r2SCAN gives Ba3Ge4 (No. 71) a longest center-to-vertex distance in the Ge coordination polyhedron of 2.589 Å.
HSE06 gives Ag2GeS3 (No. 36) (biaxially strained by +2.4% in the (100) plane) a longest center-to-vertex distance in the Ge coordination polyhedron of 2.371 Å and an out-of-plane strain normal to (100) of -2.684 %.